DFT results

1. tetragonal K₂UO₄ (001) with a cubic TiPtSn (100) overlayer: r²SCAN+rVV10 with HSE06 band edges valence band offset (TiPtSn relative to K₂UO₄) 1.85 eV, conduction band offset (TiPtSn relative to K₂UO₄) -0.23 eV
2. orthorhombic Pd₂ZrO₆ [Pca2₁], non-spin-polarized: r²SCAN+U cell volume per atom 10.9 Å³/atom
3. rhombohedral Bi₃AsS₂Te₄ [R3m]: PET-OMat-S+D3(BJ) (machine-learned potential) heat of formation -0.20 eV atom⁻¹
4. triclinic ZnIn₂Se₃S [P1]: r²SCAN+rVV10 and r²SCAN (remark: signs depend on the cell's orientation) e21 coefficient 0.01 C/m2, e22 coefficient 0.02 C/m2, e23 coefficient 0.01 C/m2, e24 coefficient -0.08 C/m2, e25 coefficient 0.20 C/m2, e26 coefficient 0.00 C/m2